Computed values

With r²SCAN+rVV10, we obtain for platinum(IV) sulfide in R-3m a mean Bader charge (Pt) of 0.54 e and a mean Bader charge (S) of -0.27 e.

Calculations on TmNiGa4 in Cmcm with r²SCAN yield a mean Bader charge (Tm) of 1.56 e, a mean Bader charge (Ni) of -0.77 e and a mean Bader charge (Ga) of -0.20 e.

With r²SCAN, we obtain for GaLaGe in P3m1 a mean Bader charge (La) of 1.42 e, a mean Bader charge (Ga) of -0.40 e and a mean Bader charge (Ge) of -1.02 e.

With r²SCAN+rVV10, we obtain for PdCuTe$_4$ in P2/m a mean Bader charge (Cu) of 0.23 e, a mean Bader charge (Pd) of -0.15 e and a mean Bader charge (Te) of -0.02 e.

With r²SCAN+U, we obtain for NpBa$_3$O$_6$ in C2/m a mean Bader charge (Ba) of 1.58 e, a mean Bader charge (Np) of 2.78 e and a mean Bader charge (O) of -1.25 e.

Calculations on AuRh$_3$Zr$_4$ in Imm2 with r²SCAN yield a mean Bader charge (Zr) of 1.63 e, a mean Bader charge (Rh) of -1.64 e and a mean Bader charge (Au) of -1.57 e.

With r²SCAN+rVV10, we obtain for FeCoS$_2$ in Aem2 a mean Bader charge (Co) of 0.65 e, a mean Bader charge (Fe) of 0.99 e and a mean Bader charge (S) of -0.82 e.

Calculations on Nb2V3B6 in Cmmm with r²SCAN yield a mean Bader charge (Nb) of 1.11 e, a mean Bader charge (V) of 1.12 e and a mean Bader charge (B) of -0.93 e.

With r²SCAN, we obtain for Zn$_8$Au$_3$Ba$_3$ in C2/m a mean Bader charge (Ba) of 1.24 e, a mean Bader charge (Au) of -1.10 e and a mean Bader charge (Zn) of -0.05 e.

With r²SCAN+rVV10, we obtain for Rb2TlMg2Br7 in I4/mmm a mean Bader charge (Rb) of 0.86 e, a mean Bader charge (Tl) of 0.77 e, a mean Bader charge (Mg) of 1.72 e and a mean Bader charge (Br) of -0.85 e.

With r²SCAN, we obtain for Ir$_2$RhMn in I4/mmm a mean Bader charge (Mn) of 0.97 e, a mean Bader charge (Rh) of -0.09 e and a mean Bader charge (Ir) of -0.44 e.

Calculations on Cs8AmO6 in R-3 with r²SCAN+rVV10 yield a mean Bader charge (Cs) of 0.72 e, a mean Bader charge (Am) of 2.26 e and a mean Bader charge (O) of -1.34 e.

With r²SCAN, we obtain for AuYSe$_2$ in Ama2 a mean Bader charge (Y) of 1.93 e, a mean Bader charge (Au) of -0.15 e and a mean Bader charge (Se) of -0.89 e.

Calculations on Sn$_2$InZr in P4/mmm with r²SCAN yield a mean Bader charge (Zr) of 1.23 e, a mean Bader charge (In) of 0.01 e and a mean Bader charge (Sn) of -0.62 e.

Calculations on PtNi$_3$Si$_4$ in P2$_1$/m with r²SCAN yield a mean Bader charge (Ni) of -0.42 e, a mean Bader charge (Pt) of -1.47 e and a mean Bader charge (Si) of 0.68 e.

With r²SCAN, we obtain for RbCsSeO$_3$ in P-3m1 a mean Bader charge (Cs) of 0.86 e, a mean Bader charge (Rb) of 0.88 e, a mean Bader charge (Se) of 1.92 e and a mean Bader charge (O) of -1.22 e.

Calculations on Ba3As2O6 in P-1 with r²SCAN yield a mean Bader charge (Ba) of 1.60 e, a mean Bader charge (As) of 1.64 e and a mean Bader charge (O) of -1.35 e.

With r²SCAN+rVV10, we obtain for BiSb3Te3S3 in Cm a mean Bader charge (Bi) of 0.99 e, a mean Bader charge (Sb) of 0.94 e, a mean Bader charge (Te) of -0.37 e and a mean Bader charge (S) of -0.89 e.

Calculations on ZnFe$_2$V in P4/mmm with r²SCAN yield a mean Bader charge (V) of 0.91 e, a mean Bader charge (Fe) of -0.35 e and a mean Bader charge (Zn) of -0.22 e.

With r²SCAN+rVV10, we obtain for CsNb2PS10 in Pc a mean Bader charge (Cs) of 0.85 e, a mean Bader charge (Nb) of 1.72 e, a mean Bader charge (P) of 1.70 e and a mean Bader charge (S) of -0.60 e.

With r²SCAN, we obtain for BiZn$_3$Sr$_3$ in P6$_3$/m a mean Bader charge (Sr) of 1.33 e, a mean Bader charge (Zn) of -0.63 e and a mean Bader charge (Bi) of -2.10 e.

With r²SCAN+rVV10, we obtain for C$_9$H$_5$AsS$_2$ in P2$_1$/c a mean Bader charge (C) of -0.19 e, a mean Bader charge (H) of 0.09 e, a mean Bader charge (As) of 0.78 e and a mean Bader charge (S) of 0.24 e.

With r²SCAN, we obtain for Ga$_2$Ru$_3$Zr in P4/mmm a mean Bader charge (Zr) of 1.57 e, a mean Bader charge (Ru) of -0.82 e and a mean Bader charge (Ga) of 0.45 e.

With r²SCAN, we obtain for Ca8IrPt2 in Cm a mean Bader charge (Ca) of 1.13 e, a mean Bader charge (Ir) of -3.12 e and a mean Bader charge (Pt) of -2.94 e.